Simulation summary

Mg2AgAu4Sn [R-3m] was studied in DFT-r2SCAN, where its resistivity times mean free path along worst axis equals 12.7 ×10⁻¹⁶ Ω m².

Within DFT-r2SCAN, K3H2F [Immm] is found to have an electron effective mass of 0.69 electron masses.

A (010) slab of YO2 [C2/m] (7.4 Å film) was studied in DFT-PBEsol, where its surface energy equals 1.4 J/m².

Within DFT-r2SCAN, Ag2MgTiS4 [I-4] is found to have an isochoric specific heat at 298 K of 0.433 J/(g K).

KBaEuWO6 [F-43m] was studied in DFT-r2SCAN, where its electron density of states mass equals 3.1 m_e, its effective density of conduction states at 300 K equals 1.4e+20 per cm³, its distance to the next conduction band of its spin equals 2.41 eV, its distance to the conduction bottom of the other spin equals 2.17 eV, its hole mass equals 2.5 m_e and its hole density of states mass equals 3.1 m_e.

Within DFT-HSE06, BaAsF5 [P-1] is found to have a theoretical band gap of 7.0 eV.

Within DFT-r2SCAN, PbMgF6 [R-3] is found to have an energy above hull of 0.0 meV/atom, a cohesive energy of 3.98 eV/atom, a density of 5.22 g/cm³ and a formation energy with spin-orbit coupling of -2.721 eV/atom.

Y2Rh4ZnGa3 [P-4m2] was studied in DFT-r2SCAN, where its permittivity at 633 nm (ε1) equals -3.6 and its permittivity at 633 nm (ε2) equals 18.

N on O's site in Sr3SiO [Pnma] was studied in r2SCAN+rVV10 with HSE06 band edges, where its transition level above valence band (0/-1) equals 0.01 eV and its transition level below conduction band (0/-1) equals 0.70 eV.

fcc argon [Fm-3m] was studied in HSE06+D3 (remark: doubtful), where its hole mass (harmonic mean over directions) equals 3.353 m_e.

Within DFT-HSE06, the Va_V defect in scandium vanadate [Cmcm] (remark: further charges may be stable) is found to have a transition level above valence band (-1/-2) of 2.85 eV and a transition level below conduction band (-1/-2) of 1.78 eV.

YSb3Se6 [P21/m] was studied in r2SCAN+rVV10, where its formation energy equals -0.7 eV per atom.

tetragonal Zr5Te4 (100) on top of hexagonal BN (0001) was studied in r2SCAN+rVV10 (remark: this method failed a lab check: work of separation), where its work of separation equals 0.20 J/m².

glassy Si0.37B0.34P0.29O1.98 was studied in r2SCAN+rVV10 (remark: a learned potential made the glass), where its harmonic heat capacity (500 K) equals 1.02 J/(g K) and its harmonic heat capacity (600 K) equals 1.10 J/(g K).

F on O's site in LiCuCO3 [P21/c] (site 4e at 0.15 0.24 0.45, in the growth that favours it most) was studied in r2SCAN with HSE06 band edges, where its formation energy with Fermi level at valence band top (charge +1) equals 1.42 eV, its formation energy with Fermi level at valence band top (charge 0) equals 2.27 eV and its formation energy with Fermi level at valence band top (charge -1) equals 3.66 eV.

BaLaS2 [P63/mmc] was studied in r2SCAN+rVV10, where its mean Bader charge (Ba) equals 1.28 e, its mean Bader charge (La) equals 1.72 e and its mean Bader charge (S) equals -1.50 e.

Within DFT-r2SCAN, CuTaO3F [P-1] is found to have an isochoric specific heat at 298 K of 0.371 J/(g K).

Within DFT-HSE06, MgCd2ZnO4 [Imma] is found to have a magnetic moment of 0.0 μB per atom.

wurtzite-derived Zn3MoN4 was studied in r2SCAN + SOC, where its r2SCAN gap with the coupling equals 2.45 eV.

The B_Si defect in sinoite (disilicon dinitride oxide) was studied in DFT-HSE06, where its transition level above valence band (+1/0) equals 0.27 eV, its transition level below conduction band (+1/0) equals 6.33 eV, its transition level above valence band (0/-1) equals 1.09 eV and its transition level below conduction band (0/-1) equals 5.52 eV.

Within DFT-HSE06, Rb8O5 [C2/m] is found to have a sizes of the largest moments within atomic spheres (O) of 0.82 μB.

The Mg_Al defect in ordered In0.75Al0.25Sb [P-43m] (in the growth that favours it most) was studied in r2SCAN+rVV10 with HSE06 band edges, where its formation energy with Fermi level at valence band top (charge 0) equals 0.60 eV and its formation energy with Fermi level at valence band top (charge -1) equals 0.63 eV.

TiCo5Ga4 [P4/mmm] was studied in DFT-r2SCAN, where its plasma frequency equals 3.67 eV, its rms Fermi velocity equals 4.70 ×10⁵ m/s, its resistivity times mean free path equals 17.6 ×10⁻¹⁶ Ω m², its lowest plasma frequency equals 0.55 eV, its highest plasma frequency equals 4.48 eV and its resistivity times mean free path along best axis equals 11.9 ×10⁻¹⁶ Ω m².

Within DFT-r2SCAN, LaTiNbGe2 [I-4m2] is found to have a volume of 21 Å³ per atom.